Simulation summary

| Compound | Symmetry | Theory | 400–700 nm absorption cross section per volume of a sphere in water in the small-particle limit [μm²/μm³] | 700–1350 nm absorption cross section per volume of a sphere in water in the small-particle limit [μm²/μm³] |
|---|---|---|---|---|
| TaFe2B2 | I4/mmm | r²SCAN | 14 | 5.2 |
| YReB4 | No. 55 | r²SCAN | 12 | 5.0 |
| Ba3Pd2Ga3 | No. 63 | r²SCAN | 27 | 6.6 |
| BaAg6Zn6 | No. 71 | r²SCAN | 19 | 2.8 |
| MnRh3Zn3 | R-3m | r²SCAN | 15 | 6.0 |
| Co8Zn | No. 139 | r²SCAN | 16 | 3.7 |
| Ba3Ir2Sn4 | C2/m | r²SCAN | 17 | 6.8 |
| Cu4AuAl | No. 12 | r²SCAN | 26 | 1.6 |
| La3MgGa2 | No. 164 | r²SCAN | 15 | 3.9 |
| MoRh | No. 123 | r²SCAN | 6.9 | 2.8 |
| Y2NiTe | No. 160 | r²SCAN+rVV10 | 17 | 8.4 |
| CaLaAl2Si2 | No. 164 | r²SCAN | 14 | 7.5 |
| ScMgZn2 | No. 194 | r²SCAN | 16 | 5.2 |
| Li4Nd3Ge4 | Immm | r²SCAN | 14 | 5.9 |
| TiNb4Al | No. 11 | r²SCAN | 14 | 3.6 |
| NiCu5Au6 | Immm | r²SCAN | 25 | 3.1 |